Within r²SCAN, tetragonal AgCu$_{7}$ (P4/mmm, No. 123) is found to have a vibrational entropy at 50 K of 24.0 J/(mol K), a vibrational entropy at 100 K of 88.8 J/(mol K), a vibrational entropy at 200 K of 197.6 J/(mol K), a vibrational entropy at 298 K of 271.2 J/(mol K), a vibrational entropy at 600 K of 406.4 J/(mol K) and a vibrational entropy at 1000 K of 508.0 J/(mol K).

Within r²SCAN+rVV10, monoclinic SnPtF$_{6}$ (C2/m, No. 12) is found to have a vibrational entropy at 50 K of 26.4 J/(mol K), a vibrational entropy at 100 K of 72.8 J/(mol K), a vibrational entropy at 200 K of 151.2 J/(mol K), a vibrational entropy at 298 K of 212.0 J/(mol K), a vibrational entropy at 600 K of 336.8 J/(mol K) and a vibrational entropy at 1000 K of 435.2 J/(mol K).

ZnIrAsO6 (P-31c) was studied in r²SCAN, where its vibrational entropy at 50 K equals 9.9 J/(mol K), its vibrational entropy at 100 K equals 38.7 J/(mol K), its vibrational entropy at 200 K equals 102.6 J/(mol K), its vibrational entropy at 298 K equals 160.2 J/(mol K), its vibrational entropy at 600 K equals 292.5 J/(mol K) and its vibrational entropy at 1000 K equals 400.5 J/(mol K).

When EuBr2 (P4/n) is measured, the standard entropy is 168 J/(mol K) (tetragonal). Within r²SCAN+rVV10, tetragonal EuBr$_{2}$ (europous bromide) (P4/n, No. 85) is found to have a vibrational entropy at 50 K of 27.6 J/(mol K), a vibrational entropy at 100 K of 65.4 J/(mol K), a vibrational entropy at 200 K of 113.1 J/(mol K), a vibrational entropy at 298 K of 141.9 J/(mol K), a vibrational entropy at 600 K of 193.8 J/(mol K) and a vibrational entropy at 1000 K of 231.9 J/(mol K).

LaZnF5 (C2/c) was studied in r²SCAN, where its vibrational entropy at 50 K equals 23.8 J/(mol K), its vibrational entropy at 100 K equals 68.6 J/(mol K), its vibrational entropy at 200 K equals 148.4 J/(mol K), its vibrational entropy at 298 K equals 207.2 J/(mol K), its vibrational entropy at 600 K equals 321.3 J/(mol K) and its vibrational entropy at 1000 K equals 408.8 J/(mol K).

cubic La$_{3}$Sb$_{5}$O$_{12}$ (I-43m, No. 217) was studied in r²SCAN, where its vibrational entropy at 50 K equals 52 J/(mol K), its vibrational entropy at 100 K equals 158 J/(mol K), its vibrational entropy at 200 K equals 354 J/(mol K), its vibrational entropy at 298 K equals 506 J/(mol K), its vibrational entropy at 600 K equals 818 J/(mol K) and its vibrational entropy at 1000 K equals 1064 J/(mol K).

As measured, MgCr2O4 (cubic, Fd-3m) has a standard entropy of 119 J/(mol K). MgCr2O4 (Cmcm) was studied in r²SCAN+U, where its vibrational entropy at 50 K equals 2.8 J/(mol K), its vibrational entropy at 100 K equals 15.4 J/(mol K), its vibrational entropy at 200 K equals 58.1 J/(mol K), its vibrational entropy at 298 K equals 102.2 J/(mol K), its vibrational entropy at 600 K equals 204.4 J/(mol K) and its vibrational entropy at 1000 K equals 288.4 J/(mol K).

Within r²SCAN, rhombohedral MgTiF$_{6}$ (magnesium fluorotitanate) (R-3, No. 148) is found to have a vibrational entropy at 50 K of 11.2 J/(mol K), a vibrational entropy at 100 K of 44.8 J/(mol K), a vibrational entropy at 200 K of 116.8 J/(mol K), a vibrational entropy at 298 K of 175.2 J/(mol K), a vibrational entropy at 600 K of 298.4 J/(mol K) and a vibrational entropy at 1000 K of 396.0 J/(mol K).

SrRhTeO6 (P312) was studied in r²SCAN, where its vibrational entropy at 50 K equals 13.5 J/(mol K), its vibrational entropy at 100 K equals 45.9 J/(mol K), its vibrational entropy at 200 K equals 114.3 J/(mol K), its vibrational entropy at 298 K equals 173.7 J/(mol K), its vibrational entropy at 600 K equals 306.0 J/(mol K) and its vibrational entropy at 1000 K equals 414.9 J/(mol K).

Within r²SCAN, chalcopyrite BeGeP$_{2}$ is found to have a vibrational entropy at 50 K of 3.6 J/(mol K), a vibrational entropy at 100 K of 17.2 J/(mol K), a vibrational entropy at 200 K of 48.8 J/(mol K), a vibrational entropy at 298 K of 77.2 J/(mol K), a vibrational entropy at 600 K of 138.0 J/(mol K) and a vibrational entropy at 1000 K of 187.2 J/(mol K).

Within r²SCAN, monoclinic CsCOF$_{3}$ (cesium trifluoromethanolate) (P2$_{1}$/c, No. 14) is found to have a vibrational entropy at 50 K of 45.6 J/(mol K), a vibrational entropy at 100 K of 88.8 J/(mol K), a vibrational entropy at 200 K of 144.0 J/(mol K), a vibrational entropy at 298 K of 183.6 J/(mol K), a vibrational entropy at 600 K of 267.6 J/(mol K) and a vibrational entropy at 1000 K of 337.8 J/(mol K).

Within r²SCAN, orthorhombic SrLu$_{2}$O$_{4}$ (strontium lutetium oxide) (Pnma, No. 62) is found to have a vibrational entropy at 50 K of 12.6 J/(mol K), a vibrational entropy at 100 K of 46.2 J/(mol K), a vibrational entropy at 200 K of 112.7 J/(mol K), a vibrational entropy at 298 K of 166.6 J/(mol K), a vibrational entropy at 600 K of 277.2 J/(mol K) and a vibrational entropy at 1000 K of 363.3 J/(mol K).

trigonal Mn$_{2}$NiO$_{6}$ (P-31m, No. 162) was studied in r²SCAN+U, where its vibrational entropy at 50 K equals 4.5 J/(mol K), its vibrational entropy at 100 K equals 25.2 J/(mol K), its vibrational entropy at 200 K equals 85.5 J/(mol K), its vibrational entropy at 298 K equals 144.0 J/(mol K), its vibrational entropy at 600 K equals 276.3 J/(mol K) and its vibrational entropy at 1000 K equals 385.2 J/(mol K).

Within r²SCAN, perovskite bismuth indate (BiInO3) (Pna2$_{1}$, No. 33) is found to have a vibrational entropy at 50 K of 13.5 J/(mol K), a vibrational entropy at 100 K of 39.0 J/(mol K), a vibrational entropy at 200 K of 88.0 J/(mol K), a vibrational entropy at 298 K of 126.5 J/(mol K), a vibrational entropy at 600 K of 205.5 J/(mol K) and a vibrational entropy at 1000 K of 267.5 J/(mol K).

Within r²SCAN, tetragonal CuZrGe$_{2}$ (P4/nmm, No. 129) is found to have a vibrational entropy at 50 K of 9.2 J/(mol K), a vibrational entropy at 100 K of 40.0 J/(mol K), a vibrational entropy at 200 K of 93.6 J/(mol K), a vibrational entropy at 298 K of 130.4 J/(mol K), a vibrational entropy at 600 K of 198.0 J/(mol K) and a vibrational entropy at 1000 K of 248.4 J/(mol K).

monoclinic Mg$_{3}$Ba$_{2}$Si$_{4}$ (C2/m, No. 12) was studied in r²SCAN, where its vibrational entropy at 50 K equals 22.5 J/(mol K), its vibrational entropy at 100 K equals 81.9 J/(mol K), its vibrational entropy at 200 K equals 191.7 J/(mol K), its vibrational entropy at 298 K equals 270.9 J/(mol K), its vibrational entropy at 600 K equals 420.3 J/(mol K) and its vibrational entropy at 1000 K equals 533.7 J/(mol K).

Within r²SCAN+rVV10, monoclinic VRbCsS$_{3}$ (C2/m, No. 12) is found to have a vibrational entropy at 50 K of 43.2 J/(mol K), a vibrational entropy at 100 K of 98.4 J/(mol K), a vibrational entropy at 200 K of 175.8 J/(mol K), a vibrational entropy at 298 K of 228.0 J/(mol K), a vibrational entropy at 600 K of 327.6 J/(mol K) and a vibrational entropy at 1000 K of 402.6 J/(mol K).

hexagonal YbCsS$_{2}$ (P6$_{3}$/mmc, No. 194) was studied in r²SCAN+rVV10, where its vibrational entropy at 50 K equals 22.8 J/(mol K), its vibrational entropy at 100 K equals 59.2 J/(mol K), its vibrational entropy at 200 K equals 114.8 J/(mol K), its vibrational entropy at 298 K equals 151.6 J/(mol K), its vibrational entropy at 600 K equals 219.2 J/(mol K) and its vibrational entropy at 1000 K equals 270.0 J/(mol K).

Within r²SCAN, tetragonal ordered In$_{0.5}$Ga$_{0.5}$S (I4/mcm, No. 140) is found to have a vibrational entropy at 50 K of 11.0 J/(mol K), a vibrational entropy at 100 K of 27.0 J/(mol K), a vibrational entropy at 200 K of 52.0 J/(mol K), a vibrational entropy at 298 K of 69.6 J/(mol K), a vibrational entropy at 600 K of 102.8 J/(mol K) and a vibrational entropy at 1000 K of 128.0 J/(mol K).

Within r²SCAN, ZnScInF6 (P312) is found to have a vibrational entropy at 50 K of 45.9 J/(mol K), a vibrational entropy at 100 K of 106.2 J/(mol K), a vibrational entropy at 200 K of 205.2 J/(mol K), a vibrational entropy at 298 K of 279.0 J/(mol K), a vibrational entropy at 600 K of 424.8 J/(mol K) and a vibrational entropy at 1000 K of 537.3 J/(mol K).

monoclinic FeSrP$_{2}$O$_{7}$ (P2$_{1}$/c, No. 14) was studied in r²SCAN+U, where its vibrational entropy at 50 K equals 13 J/(mol K), its vibrational entropy at 100 K equals 52 J/(mol K), its vibrational entropy at 200 K equals 131 J/(mol K), its vibrational entropy at 298 K equals 196 J/(mol K), its vibrational entropy at 600 K equals 345 J/(mol K) and its vibrational entropy at 1000 K equals 473 J/(mol K).

Ba2YAlS5 (Cmc21) was studied in r²SCAN+rVV10, where its vibrational entropy at 50 K equals 31.5 J/(mol K), its vibrational entropy at 100 K equals 94.5 J/(mol K), its vibrational entropy at 200 K equals 205.2 J/(mol K), its vibrational entropy at 298 K equals 283.5 J/(mol K), its vibrational entropy at 600 K equals 432.9 J/(mol K) and its vibrational entropy at 1000 K equals 546.3 J/(mol K).

Within r²SCAN+U, trigonal CoGeRuO$_{6}$ (P-31c, No. 163) is found to have a vibrational entropy at 50 K of 6.3 J/(mol K), a vibrational entropy at 100 K of 29.7 J/(mol K), a vibrational entropy at 200 K of 91.8 J/(mol K), a vibrational entropy at 298 K of 150.3 J/(mol K), a vibrational entropy at 600 K of 282.6 J/(mol K) and a vibrational entropy at 1000 K of 391.5 J/(mol K).

Within r²SCAN, tetragonal BaNdCuO$_{5}$B (P4bm, No. 100) is found to have a vibrational entropy at 50 K of 15.3 J/(mol K), a vibrational entropy at 100 K of 54.9 J/(mol K), a vibrational entropy at 200 K of 133.2 J/(mol K), a vibrational entropy at 298 K of 195.3 J/(mol K), a vibrational entropy at 600 K of 326.7 J/(mol K) and a vibrational entropy at 1000 K of 434.7 J/(mol K).